At the r2SCAN+rVV10 level, As2SeS2 (space group Cc) shows a total spin moment per formula unit of 0.00 μB.

At the HSE06 level, AgGa5S8 (space group P-42m) shows a magnetic moment of 0.00 μB per formula unit.

At the rev-vdW-DF2 level, CsRh2As2 (space group I4/mmm) shows a total magnetic moment per formula unit of 0.00 μB.

At the r2SCAN+rVV10 level, K2TeOF4 (space group C2/c) shows a net moment per formula unit of 0.00 μB.

According to vdW-DF-cx, CoSb2O6 (space group P42/mnm) (remark: in its own antiferromagnetic order) has a total spin moment of 0.00 μB per formula unit.

At the r²SCAN level, BaSrThO4 (space group Pmc21) shows a total spin moment per formula unit of 0.00 μB.

According to r²SCAN, Ti16WRu15 (space group Fm-3m) has a magnetic moment of 0.00 μB/formula unit.

According to r²SCAN, LiBa3Zn5 (space group Fdd2) has a total magnetic moment of 0.00 μB per formula unit.

According to r²SCAN, Hf3Te2O12 (space group Ia-3d) has a net magnetic moment of 0.00 μB per formula unit.

At the TM level, Ba3Fe2PbO9 (space group P-3m1) shows a magnetic moment of 7.95 μB/formula unit.

At the PBE level, NbWC2 (space group Pnma) shows a net moment of 0.00 μB/formula unit.

According to HSE06, Li4SrAs2 (space group R-3m) has a total spin moment of 0.00 μB per formula unit.

According to r2SCAN+rVV10, Si2S5 (space group Cmcm) has a total spin moment of 0.00 μB per formula unit.

According to r2SCAN+U+rVV10, Be2CoBr6 (space group C2/c) has a magnetic moment of 0.00 μB/formula unit.

At the AM05+U level, infinite-layer LaNiO2 (remark: doubtful) shows a total magnetic moment per formula unit of 0.00 μB.

According to r²SCAN, Ti3Ru4Si (space group P4/mmm) has a total magnetic moment of 0.00 μB/formula unit.